Simulation summary

Calculations on La3PtN (Pnma, orthorhombic) with r²SCAN yield a bare conduction-electron plasma energy E_p of 2.33 eV, a lowest of the three principal unscreened plasma energies of 2.05 eV, a lowest bulk plasmon energy of 11.66 eV, a plasmonic FOM (−Re ε/Im ε) at 633 nm of 0.25, a solar absorptance of an opaque sample of 48 % and a visible transmittance T_vis at a film thickness of 10 nm of 43 %. With r²SCAN+U, we obtain for NaTi2O4 (Pnma) a bare conduction-electron plasma energy E_p of 1.66 eV, a lowest of the three principal unscreened plasma energies of 0.19 eV, a lowest bulk plasmon energy of 1.24 eV, an onset of interband transitions of 0.93 eV, a width of the transparent region above the plasmon frequency of 0.00 eV and a solar absorptance of an opaque sample of 82 %. Calculations on BaZn2InSn (P4/nmm, tetragonal) with r²SCAN yield a bare conduction-electron plasma energy E_p of 4.54 eV, a lowest of the three principal unscreened plasma energies of 2.74 eV, a lowest bulk plasmon energy of 11.08 eV, a solar absorptance of an opaque sample of 43 %, a visible transmittance T_vis at a film thickness of 10 nm of 21 % and a width of the hyperbolic frequency range of 0.00 eV. Calculations on Mg2NiPt (Cmmm, orthorhombic) with r²SCAN yield a bare conduction-electron plasma energy E_p of 6.26 eV, a lowest of the three principal unscreened plasma energies of 5.65 eV, a lowest bulk plasmon energy of 15.51 eV, a plasmonic FOM (−Re ε/Im ε) at 633 nm of 0.47, a solar absorptance of an opaque sample of 32 % and a visible transmittance T_vis at a film thickness of 10 nm of 26 %. Calculations on Y2Ir2Si2C (C2/m, monoclinic) with r²SCAN yield a bare conduction-electron plasma energy E_p of 3.17 eV, a lowest of the three principal unscreened plasma energies of 2.46 eV, a lowest bulk plasmon energy of 17.29 eV, a solar absorptance of an opaque sample of 52 %, a visible transmittance T_vis at a film thickness of 10 nm of 37 % and a width of the hyperbolic frequency range of 0.00 eV. Calculations on Sr2Pd4CuGa3 (P-4m2, tetragonal) with r²SCAN yield a bare conduction-electron plasma energy E_p of 4.69 eV, a lowest of the three principal unscreened plasma energies of 3.44 eV, a lowest bulk plasmon energy of 11.49 eV, a plasmonic FOM (−Re ε/Im ε) at 633 nm of 0.88, a solar absorptance of an opaque sample of 32 % and a visible transmittance T_vis at a film thickness of 10 nm of 40 %.